HSE06 run on chalcopyrite InAuTe2 finished: unit-cell volume = 531.5 Å³, number of formula units Z = 4, volume per atom = 33.22 Å³
r2SCAN+rVV10 run on Tl3Pr2NdTe6 in C2/m finished: unit-cell volume = 868.6 Å³, number of atoms in the cell = 24
PBEsol run on In5N2P3 in R3m finished: unit-cell volume (hexagonal axes) = 634.2 Å³, number of formula units Z = 3
HSE06 run on BiLiK2 in Cmcm finished: unit-cell volume (Z = 4) = 600.7 Å³
r2SCAN run on Ag24InSn7 in Imm2 finished: unit-cell volume = 1201 Å³, number of formula units Z = 2
B3LYP run on chalcopyrite CuTlSe2 finished: unit-cell volume = 437.4 Å³, number of formula units Z = 4
r2SCAN run on ReSc3Si3 in P2_1/c finished: unit-cell volume (56 atoms) = 965.4 Å³
r2SCAN+rVV10 run on PuCe2Na3Te6 in C2/m finished: unit-cell volume = 795.4 Å³, number of atoms in the cell = 24, volume per atom = 33.14 Å³
r2SCAN run on Al2PSb in R3m finished: unit-cell volume (hexagonal axes) = 297.0 Å³, number of formula units Z = 3, volume per atom = 24.75 Å³
r2SCAN run on InZnTiMg in Pmmm finished: unit-cell volume = 72.24 Å³, number of atoms in the cell = 4
PET-OMAD-S (machine-learned potential) run on TiNbRu4IrAl3 in Amm2 finished: unit-cell volume (Z = 2) = 278.6 Å³
rSCAN run on Zn2MgTe3 in P3m1 finished: unit-cell volume (Z = 1) = 180.8 Å³
PBEsol run on VAs2 in P6422 finished: unit-cell volume = 135.0 Å³, number of atoms in the cell = 9
PBEsol run on BeO2 in Pa-3 finished: unit-cell volume = 78.00 Å³, number of formula units Z = 4, volume per atom = 6.500 Å³
r2SCAN run on BeZrB in Pmmm finished: unit-cell volume = 141.8 Å³, number of formula units Z = 4
r2SCAN run on MgCN2 in I-4m2 finished: unit-cell volume = 111.3 Å³, number of formula units Z = 2
r2SCAN+rVV10 run on YTeF in P4/nmm finished: unit-cell volume (6 atoms) = 122.8 Å³, volume per atom = 20.46 Å³
r2SCAN+D3 run on Cs2CdSn3Se8 in P212121 finished: unit-cell volume = 1891 Å³, number of atoms in the cell = 56
optB86b-vdW run on MgGa2S4 in P-3m1 finished: unit-cell volume = 146.6 Å³, number of formula units Z = 1
SevenNet-0 (machine-learned potential) run on Mg4CaBaAs4 in Cmmm finished: unit-cell volume = 496.3 Å³, number of formula units Z = 2
r2SCAN+U run on ZnMnO5As in Pnma finished: unit-cell volume = 406.1 Å³, number of atoms in the cell = 32
r2SCAN run on ZnF2 in C2/m finished: unit-cell volume (Z = 6) = 215.6 Å³
rVV10 run on ScPbAsI2 in P-6m2 finished: unit-cell volume = 205.2 Å³, number of formula units Z = 1, volume per atom = 41.03 Å³
SevenNet-l3i5 (machine-learned potential) run on Bi8O8TeSe3 in C2/m finished: unit-cell volume (Z = 2) = 779.9 Å³
PET-OMat-S (machine-learned potential) run on In4PAsSb2 in I-42m finished: unit-cell volume (32 atoms) = 1027 Å³, volume per atom = 32.08 Å³
SevenNet-l3i5 (machine-learned potential) run on Sc6CoPtCu4 in C2/m finished: unit-cell volume = 411.0 Å³, number of atoms in the cell = 24
PBEsol run on AlSbO4 in P3_121 finished: unit-cell volume (Z = 3) = 277.8 Å³
MACE-MPA-0 (machine-learned potential) run on Hg2Pb3S5 in I4/mmm finished: unit-cell volume = 504.5 Å³, number of atoms in the cell = 20
r2SCAN run on rutile SnO2 finished: unit-cell volume = 72.52 Å³, number of atoms in the cell = 6
r2SCAN run on AlHfAu2 in Fm-3m finished: unit-cell volume (Z = 4) = 284.0 Å³
GFN1-xTB (tight binding) run on spinel Ga2CdO4 in Fd-3m finished: unit-cell volume = 688.3 Å³, number of formula units Z = 8
BLYP run on In2Co2AuNi in P3m1 finished: unit-cell volume (Z = 1) = 96.29 Å³, volume per atom = 16.05 Å³